First-principles data

compound & space group & system & functional & remark & result \\
\hline
P-6m2 WN(0001) on Pnma BaCO3(100) & - & - & r2SCAN+rVV10 with HSE06 band edges & this method failed a lab check: a barrier's change between two metals on one substrate & electron barrier 2.57 eV; hole barrier 3.70 eV \\
tetragonal La$_{5}$AlTe$_{4}$ & I4/m, tetragonal & - & r2SCAN+rVV10 & - & mean interband ε2 from 800 to 2500 nm 14 \\
Au4Br3Cl & Cmm2 & - & r2SCAN+rVV10 & - & electrons per atom (filled shells, Au 5d) 9.7; band centre from the valence band top (filled shells, Au 5d) -3.38 eV; electrons per atom (filled shells, Br 4p) 5.3; band centre from the valence band top (filled shells, Br 4p) -3.57 eV; electrons per atom (filled shells, Cl 3p) 5.4; band centre from the valence band top (filled shells, Cl 3p) -4.22 eV \\
tetragonal RaLa$_{2}$CoS$_{5}$ & I4/mcm, tetragonal & - & DFT (r2SCAN) & - & mean Bader charge (Ra) 1.56 e; mean Bader charge (La) 1.91 e; mean Bader charge (Co) 0.89 e; mean Bader charge (S) -1.25 e \\
tetragonal BaMg$_{2}$InGe & I4mm, tetragonal & - & DFT (r2SCAN) & - & formation energy -0.49 eV per atom \\
orthorhombic BaTi$_{2}$O$_{5}$ & Pnma, orthorhombic & at 600 kelvin & DFT (r2SCAN) & - & lattice thermal conductivity (a) 1.8 W/(m K); lattice thermal conductivity (b) 3.1 W/(m K); lattice thermal conductivity (c) 2.2 W/(m K) \\
hexagonal Ba$_{5}$Ga$_{3}$Al$_{2}$Sn & P$\bar{6}$m2, hexagonal & - & DFT (r2SCAN) & - & wavelength (dip in reflectance) 490 nm; reflectance (dip in reflectance) 46 % \\
cubic C & Fd$\bar{3}$m, cubic & aluminum interstitial (Al$_\text{i}$), growth conditions most conducive to defect formation & r2SCAN with HSE06 band edges & - & formation energy with Fermi level at valence band top (charge +3) 13.62 eV; formation energy with Fermi level at valence band top (charge +2) 14.29 eV; formation energy with Fermi level at valence band top (charge +1) 15.91 eV \\
cubic ordered Ta$_{0.5}$Nb$_{0.5}$ & Fd$\bar{3}$m, cubic & - & DFT (r2SCAN) & - & volume 18.0 Å³ per atom \\
tetragonal BaZrN$_{2}$ & P4/nmm, tetragonal & aluminum substitutional on zirconium (Al$_\text{Zr}$) & r2SCAN with HSE06 band edges & - & zero phonon line (electron capture at charge 0) 1.36 eV; relaxation energy (electron capture at charge 0) 0.49 eV; mean phonon energy (electron capture at charge 0) 43 meV; lower bound on the Huang Rhys factor (electron capture at charge 0) 11.4; classical barrier to nonradiative capture (electron capture at charge 0) 0.39 eV; emission peak if radiative (electron capture at charge 0) 0.87 eV \\
Fm-3m CoSi2(110) on R32 Ga7Te10(01-12) & - & - & r2SCAN+rVV10 & - & shortest distance across 2.27 Å; interface dipole -0.0130 eV \\
rhombohedral BiAm$_{3}$Ru$_{4}$O$_{14}$ & R$\bar{3}$m, rhombohedral & - & DFT (r2SCAN) & - & sizes of spin moments (with spin-orbit coupling, Am) 5.00 μB; net spin moment (with spin-orbit coupling) 13.56 μB per formula unit \\
cubic GdB$_{6}$ (111) & Pm$\bar{3}$m, cubic & top layer 3 B, then Gd & DFT (r2SCAN) & - & tensile surface stress averaged over directions 0.9 N/m \\
rhombohedral Mg$_{4}$RhNi$_{2}$Ag & R$\bar{3}$m, rhombohedral & - & SCAN+rVV10 & - & density of states within about 0.2 eV of the Fermi level 0.504 states/eV per atom \\
Cs2NaAlBi2 & Ibam & - & hybrid DFT (HSE06) & - & calculated band gap 1.19 eV \\
beta-Si3N4 & P63/m & Au on Si's site, in the growth that favours it most & r2SCAN with HSE06 band edges & - & formation energy with Fermi level at valence band top (charge +1) 8.41 eV; formation energy with Fermi level at valence band top (charge 0) 9.09 eV; formation energy with Fermi level at valence band top (charge -1) 10.66 eV; formation energy with Fermi level at valence band top (charge -2) 13.27 eV; formation energy with Fermi level at valence band top (charge -3) 16.65 eV \\
Ta5Ga2Ge & I4/mcm & - & DFT (r2SCAN) & - & states at Fermi level with spin-orbit coupling 0.44 per eV per atom \\
orthorhombic NaBiNiO$_{4}$ & Imma, orthorhombic & - & r2SCAN+U & - & formation energy -1.30 eV per atom \\
DyPtP & P-6m2 & (0001) surface, ending in half a plane of Dy over PtP & DFT (r2SCAN) & - & surface energy 1.70 J/m² \\
4H-SiC & - & phosphorus–fluorine defect pair (P$_\text{C}$–F$_\text{i}$) & hybrid DFT (HSE06) & - & binding energy (positive if they attract) (P_C(+1) + F_i(-1) → P_C–F_i(0)) 0.69 eV \\
cubic U$_{3}$Ni$_{3}$Sn$_{4}$ & I$\bar{4}$3d, cubic & - & DFT (r2SCAN) & - & field gradient Vzz (Ni) -1.10 ×10²¹ V/m²; field gradient's asymmetry (Ni) 0.84; quadrupole coupling size (Ni) 4.29 MHz; highest NQR line (Ni) 2.39 MHz; field gradient Vzz (Sn) 6.19 ×10²¹ V/m²; field gradient's asymmetry (Sn) 0.16 \\
tetragonal HgSnAs$_{2}$ & I$\bar{4}$2d, tetragonal & - & r2SCAN+rVV10 & without scattering by electrons & lattice thermal conductivity along a at 300 K by the Boltzmann equation in r2SCAN 0.97 W/(m K); lattice thermal conductivity along b at 300 K by the Boltzmann equation in r2SCAN 0.97 W/(m K); lattice thermal conductivity along c at 300 K by the Boltzmann equation in r2SCAN 0.96 W/(m K); mean lattice thermal conductivity with one isotope of each element at 300 K by the Boltzmann equation in r2SCAN 0.97 W/(m K); lattice thermal conductivity in its best direction at 300 K by the Boltzmann equation in r2SCAN 0.97 W/(m K) \\
hexagonal MgRuP & P$\bar{6}$2m, hexagonal & - & DFT (r2SCAN) & - & mean Bader basin volume (Mg) 5.0 Å³; mean Bader basin volume (Ru) 18.4 Å³; mean Bader basin volume (P) 19.0 Å³ \\
Ni3ZnC & Pm-3m & - & DFT (r2SCAN) & - & highest mode slope 6.0 cm-1/GPa; highest mode Gruneisen parameter 2.14; least Gruneisen parameter of modes from 50 cm-1 1.0; bulk modulus 213 GPa \\